DFT results

| formula | symmetry | case | theory | remark | result |
|---|---|---|---|---|---|
| Na2MgBr4 | Cmmm | - | r2SCAN+rVV10 | - | mh* along c 0.81 m_e; hole mass along the b-axis 6.1 m_e; a-axis hole effective mass 12 m_e |
| Y6MnGa2 | P-62m | - | r²SCAN | - | free-carrier plasma frequency 2.48 eV; root-mean-square Fermi velocity 3.09 ×10⁵ m/s; ρλ 27.2 ×10⁻¹⁶ Ω m²; ħω_p,min 1.17 eV; maximum plasma frequency 3.97 eV; ρ × λ (best axis) 11.4 ×10⁻¹⁶ Ω m² |
| BeZn4S5 | R3m | (11-20) surface, 5.6 Å film | r2SCAN+D3(BJ)-ATM | - | surface electron affinity χ 3.42 eV |
| YB6(110) (Pm-3m)/HfO2(100) (P42/nmc) | - | - | r2SCAN+rVV10 | this method failed a lab check: work of separation | separation work 1.77 J m-2 |